Computed values

formula & system & theory & remark & energy relative to the rutile phase [meV atom⁻¹] \\
\hline
α-PbO2-type MgH$_2$ & Pbcn starting configuration & SCAN & doubtful: it includes the strain energy of another functional's geometry & 2.05 \\